Calculated properties

Calculations on the Ni-In-Sn compound Ni₄InSn₇ (P4̄3m) with SCAN yield a conventional cell volume of 235.4 Å³ and a number of atoms in the cell of 12.
Calculations on the strontium chromium oxide SrCrO₄ (I4₁/amd) with r2SCAN+rVV10 yield a conventional cell volume of 364.6 Å³ and a number of atoms in the cell of 24.